Simulation summary

r2SCAN with HSE06 band edges predicts that the GaAs(110)/ScIr interface (remark: this method failed its lab check) has an electron barrier of 0.40 eV and a hole barrier of 0.83 eV. r2SCAN+U predicts that AlCrSnO6 in P42nm (at 600 K) has a median free path (heat carriers) of 13 nm, a median speed (heat carriers) of 4.0 km/s and a median lifetime (heat carriers) of 3.1 ps. r2SCAN+U gives MoFe2O4 in C2/m, no. 12 (temperature: 300 K) a frequency below which heat is carried in 100 nm grains (50%) of 98 cm-1 and a frequency below which heat is carried in 100 nm grains (90%) of 202 cm-1. HSE06 hybrid DFT predicts that Mg7Si8O22(O2) in C2/m has a calculated band gap of 5.68 eV. Stillinger-Weber (force field) predicts that Zn2HgCdSe4 in R3m, no. 160 has a bulk modulus of 60 GPa. HSE06 with spin–orbit coupling predicts that holes in GaNaK2As2 in Ibam, no. 72 has a Seebeck coefficient at 900 K (doping 1e+18 per cm³) of 753 μV/K, a Seebeck coefficient at 900 K (doping 1e+19 per cm³) of 555 μV/K, a Seebeck coefficient at 900 K (doping 1e+20 per cm³) of 359 μV/K and a Seebeck coefficient at 900 K (doping 1e+21 per cm³) of 180 μV/K. r2SCAN meta-GGA gives YbBO3 in R-3c a hole mass (in the ab plane) of 3.1 m_e and a hole mass (along c) of 6.7 m_e. HSE06 hybrid DFT gives the (010) surface of Ni2Si in Pmmn, no. 59 (9.4 Å thick layer) (remark: doubtful: it includes the strain energy of another functional's geometry) a surface energy of 2.10 J/m². r2SCAN+rVV10 with HSE06 band edges gives Se vacancy in Ag2Ga2TeSe3 in C2 (site 4c at 0.25 0.23 0.29, in the growth that favours it most) a formation energy with Fermi level at valence band top (charge +2) of 1.16 eV, a formation energy with Fermi level at valence band top (charge +1) of 2.15 eV, a formation energy with Fermi level at valence band top (charge 0) of 1.55 eV, a formation energy with Fermi level at valence band top (charge -1) of 2.60 eV and a formation energy with Fermi level at valence band top (charge -2) of 4.00 eV. r2SCAN+rVV10 predicts that a film of body-centered tetragonal In(101) on tetragonal GeO2(100) (remark: this method failed a lab check: work of separation) has a work of separation of 0.562 J/m². r2SCAN meta-GGA gives AlPt2Sr2 in Fdd2, no. 43 an elastic constant (C44) of 28.7 GPa, an elastic constant (C55) of 32.6 GPa and an elastic constant (C66) of 43.5 GPa. r2SCAN meta-GGA predicts that As on B's site in cubic BAs in F-43m has a transition level above valence band (+2/+1) of 0.47 eV and a transition level above valence band (+1/0) of 0.94 eV. r2SCAN meta-GGA predicts that Hf7Co2Sn2 in Imm2 has a states at the Fermi level of 0.80 per eV per atom. r2SCAN+rVV10 predicts that a film of cubic YP(100) on orthorhombic PbBi2S4(001) has a shortest distance across of 2.75 Å. TM gives Sc2SnO5 in Cmc21 (remark: doubtful: it includes the strain energy of another functional's geometry) an energy of formation of -2.84 eV per atom. r2SCAN meta-GGA gives ScY2Ca3Se6 in C2/m, no. 12 a states at the Fermi level of 0.41 per eV per atom. r2SCAN meta-GGA predicts that In5RhLa in P4/mmm, no. 123 has a unscreened plasma energy of free electrons of 4.76 eV, a least unscreened plasma energy over polarisations of 4.08 eV, a lowest plasmon of 12.15 eV, a plasmonic quality −ε1/ε2 at 633 nm of 0.15, a sunlight absorbed by an opaque piece of 38 % and a daylight through a 10 nm film of 20 %. HSE06 hybrid DFT gives an interstitial Cl atom at the GeO2-on-Ge(111) interface (sheet concentration of 1.79×10¹⁴ atoms/cm²) (remark: another sort of site lies lower; a nearly equal site gives another shift; includes band bending; an idealized interface; this method failed its lab check) a potential step from the dopant (rise of GeO2's bands against Ge's) of 0.62 eV. r2SCAN with HSE06 band edges predicts that Cr replacing La (Cr_{La}) in hexagonal La2O3 in P-3m1, no. 164 has a transition level above valence band (-2/-3) of 4.76 eV and a transition level below conduction band (-2/-3) of 0.53 eV. r2SCAN meta-GGA predicts that MnV2Se4 in C2/m has an elastic constant (C44) of 48.7 GPa, an elastic constant (C55) of 39.3 GPa, an elastic constant (C66) of 26.4 GPa, an elastic constant (C15) of -8.8 GPa, an elastic constant (C25) of 1.6 GPa and an elastic constant (C35) of -6.2 GPa. r2SCAN+rVV10 gives Tl2Sc2PaSe6 in C2/m a field gradient Vzz (Tl) of -7.64 ×10²¹ V/m², a field gradient's asymmetry (Tl) of 0.08, a field gradient Vzz (Sc) of 0.26 ×10²¹ V/m², a field gradient's asymmetry (Sc) of 0.28, a quadrupole coupling size (Sc) of 1.38 MHz and a highest NQR line (Sc) of 0.293 MHz. r2SCAN+rVV10 gives La(001) on N-ended Ta2N(11−21) (ε-Fe2N structure) a spacing of 1.50 Å. r2SCAN meta-GGA predicts that CuPdMg2 in P4/mmm, no. 123 has a plasma frequency of 7.80 eV, a rms Fermi velocity of 10.3 ×10⁵ m/s, a resistivity times mean free path of 8.61 ×10⁻¹⁶ Ω m², a lowest plasma frequency of 7.48 eV, a highest plasma frequency of 7.96 eV and a resistivity times mean free path along best axis of 8.55 ×10⁻¹⁶ Ω m². r2SCAN meta-GGA predicts that Cu4ZrSc2Si4 in Immm, no. 71 has a resistivity times mean free path along worst axis of 28.7 ×10⁻¹⁶ Ω m². N12 predicts that MgSn8 in I4/mmm (on the lattice of MgIn8) (remark: doubtful) has a density of states within about 0.2 eV of the Fermi level of 0.535 states/eV per atom. r2SCAN meta-GGA predicts that MgCa2F6 in P42/mnm, no. 136 (temperature: 300 K) has a lattice thermal conductivity of 5.1 W/(m K), an isotopically pure lattice thermal conductivity of 5.1 W/(m K), a lattice thermal conductivity in 100 nm grains of 4.4 W/(m K), a lattice thermal diffusivity of 2.0 mm²/s, an isochoric heat capacity of 2.53 MJ/(m³ K) and a heat capacity weighted anharmonic linewidth percent of frequency of 2.8. HSE06+BSE gives V2HfBaO8 in P-3m1, no. 164 (+2% (10-10) biaxial strain) a binding energy of the lowest direct exciton of 1.349 eV, an energy of the lowest bright exciton of 3.653 eV and a refractive index at 589 nm with excitons of 2.040. r2SCAN meta-GGA predicts that Hf2Al3Ge3 in P-4m2 has a wavelength (dip in reflectance) of 620 nm and a reflectance (dip in reflectance) of 57 %. r2SCAN+rVV10 gives Zn3Te2Se in Cc (at 300 K) a lattice thermal conductivity within one 100 nm grain (a) of 4.9 W/(m K), a lattice thermal conductivity within one 100 nm grain (b) of 4.4 W/(m K) and a lattice thermal conductivity within one 100 nm grain (c) of 4.9 W/(m K). HSE06 hybrid DFT gives CuAl5Se8 in P-42m a calculated band gap of 2.22 eV. r2SCAN meta-GGA gives AgGa2Al in R3m an electrons per atom (filled shells, Al 3p) of 1.9 and a band centre from the Fermi level (filled shells, Al 3p) of -5.06 eV. r2SCAN meta-GGA gives ZrSc3O6 in P21/m, no. 11 (temperature: 300 K) a median free path (heat carriers) of 22 nm, a median speed (heat carriers) of 3.8 km/s and a median lifetime (heat carriers) of 5.9 ps.